Calculated properties

Zr5Mo2 in I4/mmm by r2SCAN meta-GGA => cell volume (Z = 2) 288.8 Å³
Ca2Sn2Se3Te3 in Cm by DFT (PBE) => cell volume 642.7 Å³, number of formula units Z 2, volume per atom 32.13 Å³
PtHg4 in Im-3m by r2SCAN meta-GGA => cell volume (10 atoms) 250.4 Å³
delta′-NbN in P63/mmc by RPBE => cell volume (Z = 2) 44.30 Å³
PdTe in R-3m by rev-vdW-DF2 => cell volume (hexagonal axes, 12 atoms) 273.2 Å³
K2Na2PoTe in P4/nmm by DFT (PBEsol) => cell volume (12 atoms) 423.5 Å³
Hf3S4 in Cmmm by r2SCAN meta-GGA => cell volume 264.7 Å³, number of formula units Z 2
V3B4 in C2/m by DFT (PBEsol) => cell volume (Z = 2) 116.7 Å³
Mo2NbSb in P42/mmc by r2SCAN meta-GGA => cell volume 136.3 Å³, number of atoms in the cell 8
K2Li2P2O7 in C2/c by r2SCAN meta-GGA => cell volume (52 atoms) 679.6 Å³
Mo3Ge5 in P-4n2 by r2SCAN meta-GGA => cell volume (Z = 4) 514.6 Å³
1T-PtS2 by GFN1-xTB (tight binding) => cell volume (Z = 1) 48.23 Å³, volume per atom 16.08 Å³
Ruddlesden-Popper Ba2SnO4 in I4/mmm by r2SCAN+D3(BJ) => cell volume (Z = 2) 227.9 Å³, volume per atom 16.28 Å³
C3H3O2N4I in P-1 by r2SCAN+rVV10 => cell volume (Z = 2) 324.0 Å³
Cd5Hg2S6Se in Imm2 by PET-OMat-S (machine-learned potential) => cell volume 753.2 Å³, number of formula units Z 2, volume per atom 26.90 Å³
TlOCl in P42/nmc by r2SCAN+rVV10 => cell volume 249.6 Å³, number of formula units Z 4